[r2SCAN+SOC] Al1 Nb2 W1 in P4/mmm: volume = 16.9 Å³ per atom